Calculated properties

We ran DFT-HSE06 on YGeTaO6 (P312, trigonal) ((0001)-plane biaxial strain: -1%) and found that its calculated smallest direct gap is 5.393 eV and its median photon energy hν for optical transitions is 10.94 eV.